DFT results

Formula, Space group, System, Method, Remark, Result, lab value
CrCo3S4, "P-43m, No. 215", +2% (001) biaxial strain, optB88-vdW, -, theoretical bandgap 0.00 eV, -
CrI3, C2/m, -, r2SCAN+U+rVV10, -, ∂Eg/∂p -86.0 meV/GPa; theoretical band gap volume deformation potential 1.42 eV; log-log slope of magnetic moment versus volume 0.20; B 16.5 GPa, -
Y2ScGa2, P4/mbm, -, r2SCAN, -, worst-axis resistivity scaling figure of merit ρ0 × λ 47.0 ×10⁻¹⁶ Ω m², -
CrGaS3, "Cmc21, No. 36", -, r2SCAN+rVV10, -, effective mass of electrons 0.97 m0, -
Zr2Pt2Cu2InAl, "P-4m2, No. 115", -, r2SCAN, -, ⟨q_Bader⟩(Zr) 1.67 e; ⟨q_Bader⟩(Pt) -2.11 e; ⟨q_Bader⟩(Cu) -0.47 e; ⟨q_Bader⟩(In) 0.26 e; ⟨q_Bader⟩(Al) 1.56 e, -
Zn2SnSb2I2, P-4m2, -, HSE06, -, theoretical bandgap 1.23 eV, -
Sc4PdIn12, "Im-3m, No. 229", -, r2SCAN, -, Sc-3d N(EF) per eV per Sc atom 0.62; Pd-4d N(EF) per eV per Pd atom 0.10; In-5s N(EF) per eV per In atom 0.061; In-5p N(EF) per eV per In atom 0.14, -
half-Heusler HfPdSn, -, "(100) slab, terminated by Pd over HfSn, from the bulk band edges", r2SCAN, -, E_vac − E_CBM 3.77 eV, -
NaPu2F6, "I4/mmm, No. 139", -, HSE06, -, theoretical bandgap 0.00 eV, -
HfNb2NiSi4, "Pm, No. 6", -, PBEsol, -, average DOS within approximately ±0.2 eV of the Fermi level 0.386 states/eV per atom, -
YRh3B2, P6/mmm, "S substituting for B, 1 in 12", r2SCAN+SOC, -, average DOS within approximately ±0.4 eV of the Fermi level 0.335 states/eV per atom, -
CrMnPt6, "P4/mmm, No. 123", (112) slab, r2SCAN, -, E_surf 1.78 J m-2, -
Bi3Sb2Te2, "C2/m, No. 12", -, r2SCAN+rVV10, -, Bi-6s N(EF) per eV per Bi atom 0.019; Bi-6p N(EF) per eV per Bi atom 0.25; Sb-5s N(EF) per eV per Sb atom 0.051; Sb-5p N(EF) per eV per Sb atom 0.18; Te-5s N(EF) per eV per Te atom 0.019; Te-5p N(EF) per eV per Te atom 0.20, -
Mg3Hg2ZnTe6, "P3m1, No. 156", -, PBEsol, -, minimum optical phonon frequency ω_min at the Γ point (imaginary modes negative) 16.22 cm-1; mean phonon thermal conductivity κph at a temperature of 300 K 1.796 W/mK; phonon thermal conductivity perpendicular to the c-axis at room temperature 2.189 W/mK; orientation-averaged phonon thermal conductivity at room temperature for isotopically pure material 1.820 W/mK, -
Nb14IrPd, "Cmmm, No. 65", -, r2SCAN, -, bare Drude plasma energy 5.05 eV; minimum Drude plasma frequency over polarization directions 4.48 eV; lowest plasmon frequency 11.32 eV; plasmonic quality factor −ε1/ε2 at 633 nm 0.42; αs (opaque sample) 30 %; T_vis of a 10 nm film 18 %, -
CdSnZn2Te4, I-4, -, HSE06, -, theoretical bandgap 0.89 eV, -
RhVS3, Pna21, -, r2SCAN+rVV10, -, D_calc 5.14 g/cm3; decomposition energy (negative if stable) 69 meV atom⁻¹; cohesion energy 4.88 eV atom⁻¹, -
C5H9NO4, "Ibam, No. 72", -, r2SCAN+rVV10, -, theoretical direct gap Eg^dir 4.22 eV, -
PdHfF6, "R-3, No. 148", -, r2SCAN, -, formation energy from the elements -3.04 eV atom⁻¹, -
NbSbO4, "Pna21, No. 33", at T = 300 K, r2SCAN, -, lattice contribution to the thermal conductivity 2.0 W/mK; lattice thermal conductivity κ_pure of isotopically pure material 2.0 W/mK; polycrystalline lattice thermal conductivity (100 nm grain size) 1.8 W/mK; thermal diffusivity due to phonons 0.86 mm²/s; CV 2.37 MJ/(m³ K); anharmonic phonon line width in % of frequency (heat-capacity-weighted average) 3.5, -
AgC2S2O6F6, "P-1, No. 2", -, r2SCAN+rVV10, -, effective mass of electrons 6.60 m0, -
DyCu4In, "F-43m, No. 216", -, r2SCAN, 4f levels left out, theoretical bandgap 0.00 eV, -
Cs-I, -, non-spin-polarized, r2SCAN+rVV10, -, theoretical bandgap 0.00 eV, "Cs (bcc, Im-3m): band gap = 0 eV (a metal, no gap)"
HfRh6Ge3P, "P-6m2, No. 187", -, r2SCAN, -, Hf-5d N(EF) per eV per Hf atom 0.77; Rh-4d N(EF) per eV per Rh atom 0.50; Ge-4s N(EF) per eV per Ge atom 0.039; Ge-4p N(EF) per eV per Ge atom 0.19; P-3p N(EF) per eV per P atom 0.37, -
Na2W2O7, "Cmc21, No. 36", -, r2SCAN, -, bulk elastic modulus 88 GPa, -
ZrTi2Ni3PdAs4, "Pm, No. 6", -, r2SCAN, -, ⟨q_Bader⟩(Zr) 1.69 e; ⟨q_Bader⟩(Ti) 1.43 e; ⟨q_Bader⟩(Ni) -0.19 e; ⟨q_Bader⟩(Pd) -0.45 e; ⟨q_Bader⟩(As) -0.89 e, -
MgZn7O8, "Cm, No. 8", -, r2SCAN, -, orientation-averaged linear CTE (100 K) -0.5 ppm/°C; orientation-averaged linear CTE (200 K) 2.3 ppm/°C; orientation-averaged linear CTE (300 K) 4.0 ppm/°C; orientation-averaged linear CTE (400 K) 5.0 ppm/°C; orientation-averaged linear CTE (500 K) 5.5 ppm/°C; orientation-averaged linear CTE (700 K) 5.9 ppm/°C, -
C16H18Cs2N4O12V2, P-1, -, r2SCAN+rVV10, -, nearest-neighbour Cs–O distance 2.98 Å, -
Ba2Pd6Sb, "C2/m, No. 12", -, r2SCAN, -, electron occupation of the 5p subshell per barium atom 6.0; DOS-weighted average of E − EF over occupied Ba 5p states -13.20 eV; electron occupation of the 4d subshell per palladium atom 9.5; DOS-weighted average of E − EF over occupied Pd 4d states -2.59 eV; electron occupation of the 5s subshell per antimony atom 1.6; DOS-weighted average of E − EF over occupied Sb 5s states -9.95 eV, -
La3Ir3Ga2, Cmcm, -, r2SCAN, -, main component Vzz of the EFG tensor at Ga 4.81 ×10²¹ V/m²; electric field gradient asymmetry η at the gallium nucleus 0.27; Ga NQCC (absolute value) 19.9 MHz; Ga NQR frequency ν_NQR (highest line) 10.1 MHz, -
Zr3Zn3N, "Fd-3m, No. 227", -, r2SCAN-L, doubtful: it includes the strain energy of another functional's geometry, formation energy from the elements -0.81 eV atom⁻¹, -
BaCN2, R-3c, "(11-20) surface, ending in 2 N over Ba2C2", r2SCAN, -, perpendicular relaxation of the outermost nitrogen atoms away from the slab's central plane -0.12 Å, -